First-principles data

Compound & Symmetry & Case & Theory & Heat of solution of fluorine on the nitrogen sublattice [eV] & E_sol(F_N) at the solubility limit [eV] & Volume change per F atom substituting for N [Å^3] \\
\hline
Hf₄Zr₃N₈ & C2/m & dilute limit of F doping & r2SCAN & -2.15 & 2.46 & 3.3 \\